Computed values

K2NpTe3 (C2/m) was studied in r2SCAN+rVV10, where its absolute local spin moment on Np including SOC equals 3.12 μ_B. NiO3Tl (Pnma) was studied in r2SCAN+U, where its absolute local spin moment on Ni including SOC equals 1.20 μ_B and its total spin magnetization with SOC equals 1.00 μB per formula unit. Within r2SCAN meta-GGA, tau-boride B6Co21Hf2 is found to have an absolute local spin moment on Hf including SOC of 0.20 μ_B and a total spin magnetization with SOC of 26.71 μB per formula unit.